Simulation summary

NaWF₆ (No. 2) | r²SCAN+U+rVV10 | electron mass within layers 25 m_e | electron density of states mass 20 m_e | effective density of conduction states at 300 K 2.3e+21 per cm³ | distance to the next conduction band of its spin 0.00 eV | hole mass 49 m_e | hole mass within layers 37 m_e
AuN2Te (P-1) | r²SCAN+rVV10 | electron mass within layers 0.51 m_e | electron density of states mass 2.9 m_e | effective density of conduction states at 300 K 1.2e+20 per cm³ | distance to the next conduction band 1.82 eV | hole mass 1.7 m_e | hole mass within layers 1.1 m_e
LiVP₂Se₆ (No. 5) | r²SCAN+rVV10 | electron mass within layers 4.2 m_e | electron density of states mass 3.3 m_e | effective density of conduction states at 300 K 1.5e+20 per cm³ | distance to the next conduction band of its spin 1.18 eV | distance to the conduction bottom of the other spin 0.99 eV | hole mass 1.6 m_e